At the r²SCAN level, ZnAg4F6 (space group P4/mnc) shows an avg. Bader charge (Ag) of 0.77 e, an avg. Bader charge (Zn) of 1.45 e and an avg. Bader charge (F) of -0.75 e.
At the r²SCAN level, GdK2F5 (space group Pnma) shows an avg. Bader charge (K) of 0.89 e, an avg. Bader charge (Gd) of 2.32 e and an avg. Bader charge (F) of -0.82 e.
At the r²SCAN level, NiFeY2C (space group P4/mmm) shows an avg. Bader charge (Y) of 1.66 e, an avg. Bader charge (Fe) of -0.06 e, an avg. Bader charge (Ni) of -1.42 e and an avg. Bader charge (C) of -1.83 e.
At the r²SCAN level, Pt2Ba2Ge (space group C2/c) shows an avg. Bader charge (Ba) of 1.21 e, an avg. Bader charge (Pt) of -1.10 e and an avg. Bader charge (Ge) of -0.22 e.